First-principles data

| Crystal | Symmetry | Case | Method | Remark | Result | lab value |
|---|---|---|---|---|---|---|
| β-Ge₃N₄ | - | cerium on the germanium site | r2SCAN with HSE06 band edges | - | unpaired electron count at charge +3 1; unpaired electron count at charge +2 0.00; unpaired electron count at charge +1 1; unpaired electron count at charge 0 0.00; unpaired electron count at charge -1 1 | - |
| rhombohedral Sc$_{4}$NiCu$_{2}$Al | R$\bar{3}$m, #166 | - | r2SCAN | - | Cu NQCC (absolute value) 1.63 MHz; frequency of the uppermost Cu NQR line 0.814 MHz; aluminum electric field gradient (V$_{zz}$) -0.77 ×10²¹ V/m²; η$_{Q}$(Al) 0.00; Al NQCC (absolute value) 2.72 MHz; frequency of the uppermost Al NQR line 0.815 MHz | - |
| monoclinic TbCuS$_{2}$ | P2$_{1}$/c, #14 | - | r2SCAN | - | m$_{e}$* (21° from [10$\bar{1}$]) 1.1 mₑ; effective mass of electrons in the plane perpendicular to that direction 0.36 mₑ | - |
| TaMo2Si2C5 | P3m1 | - | MS2 | - | density of electronic states g(E) within roughly 0.2 eV on either side of the Fermi level 0.548 states/eV per atom | - |
| BaGa2Se4 | Cccm | Ba vacancy, in the growth that favours it most | r2SCAN+rVV10 with HSE06 band edges | further charges may be stable | defect formation energy E^f for a mid-gap Fermi level 1.00 eV | - |
| HfMoO4 | I41/amd | - | r2SCAN+U | - | E above hull 50 meV per atom; density 8.98 g/cm^3; formation energy with SOC -2.923 eV/atom | - |
| NaGeP | P63mc | - | r2SCAN+rVV10 | - | density 3.30 g/cm^3; decomposition energy ΔE$_{d}$ (compound minus competing phases) -14 meV per atom; cohesive energy 3.29 eV/atom | - |
| rhombohedral NaSmSe$_{2}$ | R$\bar{3}$m, #166 | - | r2SCAN+rVV10 | - | average self-force constant of Na 29 N/m; average self-force constant of Sm 121 N/m; average self-force constant of Se 88 N/m | - |
| monoclinic ordered Mg$_{0.25}$Zn$_{0.75}$Sb | Pc, #7 | - | r2SCAN+rVV10 | - | magnetic moment 0.0 μ_B/atom | - |
| M'-terbium orthotantalate | - | - | HSE06 | - | high-frequency dielectric constant 4.11; refractive index n 2.03; optical anisotropy Δn 0.091; reflectance R (hν < E$_{g}$) 0.115; electronic polarizability 9.01 Å³ per formula unit | - |
| tetragonal Ce$_{2}$VCdAs$_{2}$O$_{2}$ | P$\bar{4}$m2, #115 | - | r2SCAN | - | average QTAIM atomic volume of Ce 19.0 Å^3; average QTAIM atomic volume of V 13.7 Å^3; average QTAIM atomic volume of Cd 19.0 Å^3; average QTAIM atomic volume of As 28.2 Å^3; average QTAIM atomic volume of O 12.8 Å^3 | - |
| monoclinic ordered AuAlSe$_{1.5}$Te$_{0.5}$ | C2, #5 | at 6 GPa | r2SCAN+D3(BJ) | - | lowest zone-center optical phonon frequency (negative if imaginary) 46.04 1/cm; mean clamped-ion dielectric constant 9.774; isotropically averaged refractive index n(λ → ∞) 3.126 | - |
| Ag2Ga2Te3S | C2 | - | HSE06+D3 | - | calculated VBM–CBM gap 1.6 eV | - |
| Ag3AsS3 | R3c | - | r2SCAN | - | high-frequency dielectric constant 7.51; refractive index n 2.74; optical anisotropy Δn 0.265; reflectance R (hν < E$_{g}$) 0.216; electronic polarizability 24.8 Å³ per formula unit; highest polar LO phonon frequency 361 1/cm | electronic permittivity 7.45 (proustite, in the basal plane, 295 K), refractive index 2.7, size of the birefringence 0.2 (proustite, approximate, over most of transmission band, negative uniaxial) |
| wurtz-stannite Cu$_{2}$MnSiSe$_{4}$ | - | - | r2SCAN | - | ΔE$_{f}$ -0.5 eV/atom | - |
| MgGeAs$_{2}$(110) [I$\bar{4}$2d] covered by AlGaAs$_{2}$(112) [P$\bar{4}$m2] [zincblende (110)] | - | - | r2SCAN+rVV10 | not checked against measurements | band offset VBM(film) − VBM(substrate) 0.06 eV; band offset CBM(film) − CBM(substrate) 0.22 eV | - |
| triclinic Hg(CF$_{3}$SO$_{3}$)$_{2}$·2H$_{2}$O | P$\bar{1}$, #2 | - | r2SCAN+rVV10 | - | E above hull 135 meV per atom; cohesive energy 3.94 eV/atom; density 3.30 g/cm^3; formation energy with SOC -1.344 eV/atom | - |
| MgAg5Ga6 | C2/m | - | r2SCAN | - | resistivity–mean free path product along the worst axis 13.3 ×10⁻¹⁶ Ω m² | - |
| monoclinic La$_{2}$CuSn$_{2}$ | C2/m, #12 | - | r2SCAN | - | N(E$_{F}$) including spin-orbit coupling 0.35 per eV per atom | - |
| hexagonal Mg$_{3}$Sr$_{3}$As$_{4}$P$_{2}$ | P$\bar{6}$2m, #189 | - | mTASK | doubtful: the cells may differ in a second way, such as a distortion that only some of them made, so their differences needn't come from the stated change | calculated minimum direct band gap 0.833 eV | - |
| rhombohedral Ba$_{6}$SrZr(BO$_{3}$)$_{6}$ | R$\bar{3}$, #148 | - | r2SCAN | - | lattice vibrational free energy at 50 K 83 meV per atom; lattice vibrational free energy at 100 K 80 meV per atom; lattice vibrational free energy at 200 K 69 meV per atom; lattice vibrational free energy at 298 K 50 meV per atom; lattice vibrational free energy at 600 K -40 meV per atom; lattice vibrational free energy at 1000 K -212 meV per atom | - |
| monoclinic NbIr$_{2}$Te$_{6}$ | C2/m, #12 | - | r2SCAN+rVV10 | - | unscreened Drude plasma energy 2.84 eV; lowest bare plasma energy over all polarisations 2.09 eV; lowest-energy plasmon 19.15 eV; solar absorptance α$_{s}$ (opaque) 52 %; luminous transmittance T$_{lum}$ for a 10 nm thin film 30 %; width of the energy range where the principal components of Re ε differ in sign 0.00 eV | - |
| monoclinic Au$_{3}$Zn$_{8}$ | C2/m, #12 | - | r2SCAN | - | width of the energy range where the principal components of Re ε differ in sign 0.00 eV; interband ε$_{2}$ averaged over 800–2500 nm 56 | - |
| monoclinic Na$_{2}$MnO$_{3}$ | C2/m, #12 | - | r2SCAN+U | - | G 77 GPa; elastic modulus 189 GPa | - |
| monoclinic Nb$_{2}$VN$_{3}$ | Cm, #8 | -1.2% uniaxial strain along [100] | r2SCAN | - | mean atomic volume 10 Å3/atom | - |
| triclinic MnTaO$_{3}$F | P$\bar{1}$, #2 | - | r2SCAN+U | - | 3d orbital population per Mn atom (occupied states) 5.1; centre of gravity of the occupied Mn 3d states with respect to the top of the valence band -2.38 eV; 5d orbital population per Ta atom (occupied states) 2.4; centre of gravity of the occupied Ta 5d states with respect to the top of the valence band -4.83 eV; 2p orbital population per O atom (occupied states) 5.0; centre of gravity of the occupied O 2p states with respect to the top of the valence band -3.59 eV | - |
| Zn(0001)/KMgF$_{3}$(110) (cubic perovskite type) interface | - | - | r2SCAN+rVV10 | this method failed a lab check: a work of adhesion's change between two substrates | separation work 0.39 J m⁻²; work of adhesion (limited to the metal's work of cohesion) 0.39 J m⁻²; wetting angle θ 109 ° | - |
| orthorhombic Mg$_{2}$Pd$_{3}$Zn$_{2}$ | Cmmm, #65 | - | r2SCAN | - | Zn NQCC (absolute value) 8.54 MHz; frequency of the uppermost Zn NQR line 2.47 MHz | - |
| CuGaO$_{2}$(01$\bar{1}$2) [R$\bar{3}$m] covered by MgAl$_{2}$O$_{4}$(100) [Fd$\bar{3}$m] | - | - | r2SCAN+rVV10 with HSE06 band edges | - | band offset VBM(film) − VBM(substrate) -2.16 eV; band offset CBM(film) − CBM(substrate) 2.67 eV | - |
| tetragonal La$_{4}$Mg | I4/mmm, #139 | - | r2SCAN | - | compression modulus 27 GPa | - |
| rhombohedral PbHgSe$_{2}$ | R$\bar{3}$m, #166 | - | mTASK | doubtful: the gap is so narrow that the bands may be crossed or inverted | calculated minimum direct band gap 1.294 eV | - |
| GaAl3N4 | Cm | neutral Ga vacancy, Ga-rich | r2SCAN | - | formation energy before geometry optimization 7.98 eV; net moment change 3 μB | - |